| compound | symmetry | functional | result |
|---|---|---|---|
| Co9 Sc1 Zr2 | R-3m, #166 | r2SCAN | N_3d(E_F) of Sc in states/(eV·Sc atom) 0.60; N_4d(E_F) of Zr in states/(eV·Zr atom) 0.62; N_3d(E_F) of Co in states/(eV·Co atom) 0.97 |
| Rb2Ba3Cu2Sb2S10 | C2/m | r2SCAN+rVV10 shifted to the HSE06 gap | RI at 589 nm (almost normal to the bc plane) 2.41; 589 nm refractive index for polarization 5° off the c-axis 2.58; n (E ∥ b, λ = 589 nm) 2.73 |